DFT results

1. ordered Sr$_{0.5}$Ba$_{0.5}$Al (space group #38): HSE06 hybrid DFT lowest optical phonon at the zone centre (negative if imaginary) 76.49 cm⁻¹